First-principles data

Ca1 Ge1 Ni2 Si1 (P4/nmm) | r2SCAN+rVV10 | ΔE_f -0.58 eV atom⁻¹
IrCo4Al5 (Cmmm) | PET-OMat-S (machine-learned potential) | ΔE_f -0.66 eV atom⁻¹
Au3 Bi4 La3 (I-43d) | PBEsol | ΔE_f -0.86 eV atom⁻¹
Ag2 Al1 Ba1 Mg1 (I-4m2) | PBEsol | ΔE_f -0.22 eV atom⁻¹
GdTeCl (P4/nmm) | HSE06 | ΔE_f -1.97 eV atom⁻¹
Ir12 Ni1 Ru3 (P4/mmm) | r2SCAN | ΔE_f -0.02 eV atom⁻¹
B1 Ga1 P2 (R3m) | PET-OMat-S (machine-learned potential) | ΔE_f -0.17 eV atom⁻¹
Co4 Lu1 Y1 (Immm), no spin | r2SCAN | ΔE_f 0.10 eV atom⁻¹
Ca1 Cu3 Zn2 (P6/mmm) | r2SCAN | ΔE_f -0.20 eV atom⁻¹
O8 Pu1 Sr1 V2 (I-4m2) | r2SCAN | ΔE_f -3.02 eV atom⁻¹
Nb2 Np1 O8 (C2/m) | r2SCAN | ΔE_f -2.90 eV atom⁻¹
Al2 Ba3 O8 Y1 (P2/c) | r2SCAN | ΔE_f -3.15 eV atom⁻¹